First-principles data

monoclinic ordered Ta0.2Nb0.8Ru (P2/m, #10) (under uniaxial strain of +2.4% in the [001] direction, other dimensions fixed) was studied in revTPSS, where its calculated VBM–CBM gap equals 0.00 eV.

rhombohedral Nb3Mo2B12(11-26) (R-3m, #166) was studied in r²SCAN, where its surface energy equals 2.31 J/m2.

Within r2SCAN+rVV10, WMo3Te2Se2S4 (P3m1) is found to have a small-sphere absorption in water over the 400–700 nm range of 5.7 μm²/μm³ and a small-sphere absorption in water over the 700–1350 nm range of 0.95 μm²/μm³.

monoclinic LaMoO4F (C2/m, #12) was studied in r²SCAN, where its elastic tensor component C44 equals 9.0 GPa, its elastic tensor component C55 equals 22.5 GPa, its elastic tensor component C66 equals 4.5 GPa, its elastic tensor component C15 equals 12.5 GPa, its elastic tensor component C25 equals -2.6 GPa and its elastic tensor component C35 equals 1.4 GPa.

Within SCAN, AlB2PAs2 (Imm2) is found to have a calculated smallest valence-to-conduction band gap at the same k-point of 1.624 eV.

monoclinic Sr3Si2As4 (C2/c, #15) was studied in r²SCAN, where its heat of formation equals -1.00 eV per atom.

Ca4CuAu3 (Pmm2) was studied in r²SCAN, where its interband ε2 at 0.5 eV equals 35, its interband ε2 at 0.75 eV equals 37, its interband ε2 at 1 eV equals 28, its interband ε2 at 1.25 eV equals 17, its interband ε2 at 1.5 eV equals 13 and its interband ε2 at 2 eV equals 8.9.

Within r2SCAN+rVV10, amorphous In63Sn37 oxide (remark: a learned potential made the glass) is found to have a dens. of 6.773 g/cc, a modulus of elasticity of 119.102 GPa, a mean cation coordination number of 5.711, an average bond distance of 2.123 angstrom and a formation energy per atom of -1.778 eV per atom.

orthorhombic Rb2KNaH4 (Cmcm, #63) was studied in r2SCAN shifted to the HSE06 gap, where its refractive index in the long-wavelength limit equals 1.59, its electronic part of the relative permittivity (εel) equals 2.52, its refractive index at 589 nm equals 1.64, its long-wavelength birefringence equals 0.009, its birefringence at a wavelength of 589 nm equals 0.008 and its Abbe number (νd) equals 16.

Experiment gives CrAsO4 (phase not stated) a formation enthalpy of -1062.1 kJ/mol (298.15 K). Within HSE06, beta-CrAsO4 is found to have a heat of formation of -1.70 eV per atom.

In experiments on CaMoO3 (Pnma), the formation enthalpy is -296 kcal/mol (298 K). orthorhombic CaMoO3 was studied in r2SCAN+rVV10, where its heat of formation equals -2.67 eV per atom.

Ti9NbAl2 (P4/mmm) was studied in r²SCAN, where its real part ε1 of the complex permittivity for 633 nm light equals -2.5 and its Im(ε) at 633 nm equals 21.

orthorhombic CuMnSnS4 (Imma, #74) was studied in r²SCAN, where its DOS at the Fermi level (SOC included) equals 0.29 per eV per atom.

Experiment gives Na2S (antifluorite, Fm-3m) a bulk modulus of 49.4 GPa. Na2S (P63/mmc) was studied in r²SCAN, where its first-order pressure coefficient of the electronic gap equals 98.3 meV/GPa, its calculated ∂Eg/∂(ln V) equals -2.79 eV, its calculated dE_g^dir/d ln V equals -2.79 eV and its bulk modulus B equals 28.3 GPa.

rhombohedral LaAgSSe (R-3m, #166) was studied in MACE-MPA-0 (machine-learned potential) (remark: doubtful: the cell is unstable against strain in DFT), where its single-crystal elastic constant C44 equals 8.10 GPa, its Poisson's ratio (Hill) equals 0.391, its aggregate compressional wave velocity VP equals 3.551 km s⁻¹, its transverse sound velocity vt of the polycrystalline aggregate equals 1.503 km s⁻¹ and its ΘD (elastic) equals 171.6 K.

melt-quenched amorphous Si0.873N0.127:H (37 at.% H, 1.890 g/cc) was studied in r2SCAN with HSE06's shift (remark: a learned potential made the glass; this method failed a lab check: refractive index), where its refractive index at 633 nm equals 3.008.

Within r2SCAN+U+rVV10 shifted to the HSE06 gap, Na6NiBr6Cl2 (Fm-3m) is found to have an optical absorption edge at 10 μm⁻¹ (direct transitions only) of 4.36 eV, a direct absorption coefficient at 589 nm of 0.00 per μm and an ideal solar cell efficiency η (thickness L = 0.5 μm, direct absorption) of 0.0 %.

TlCrBr4 (C2/c) was studied in r2SCAN+U+rVV10, where its mean Cr spin magnetic moment including the spin polarization it induces equals 3 Bohr magnetons.

Within r²SCAN, amorphous Be0.8Zr0.2O1.2 on GaN (remark: a learned potential made the glass) is found to have an insulator mass density ρ of 3.37 g/cc and an ε∞ of the gate dielectric of 3.21.

trigonal Sr2In6Cd (P-3m1, #164) was studied in MACE-MPA-0 (machine-learned potential), where its single-crystal elastic constant C44 equals 11.21 GPa, its Poisson's ratio (Hill) equals 0.331, its aggregate compressional wave velocity VP equals 2.767 km s⁻¹, its transverse sound velocity vt of the polycrystalline aggregate equals 1.392 km s⁻¹ and its ΘD (elastic) equals 151.6 K.

Within r2SCAN+rVV10, amorphous B70N30 at 3.190 g/cm³ (remark: a learned potential made the glass; the glass is under strong stress) is found to have an isochoric specific heat capacity from harmonic phonons at 500 K of 1.40 J/g·K and an isochoric specific heat capacity from harmonic phonons at 600 K of 1.56 J/g·K.

Within r²SCAN, cubic ordered CdSe0.875S0.125 (F-43m, #216) is found to have an electron Fröhlich coupling constant α of 0.40, a binding energy of the large electron polaron of 10.7 meV, a phonon-renormalised electron mass (Fröhlich polaron) of 0.109 m0, a hole Fröhlich coupling constant α of 1.05, a binding energy of the large hole polaron of 28.2 meV and a Fröhlich polaron mass for holes of 1.005 m0.

1L-α-In2Se3 (octahedral In down) in contact with Pb(100) was studied in r2SCAN+rVV10 with HSE06 band edges (remark: this method failed a lab check: a barrier's change between two contacts, against spectra), where its electron barrier height equals -0.446 eV and its hole barrier height equals 1.984 eV.

Within r2SCAN+rVV10, triclinic GaSn2O3(BO3) (P-1, #2) is found to have a mean atomic volume of 11.6 Å³/atom.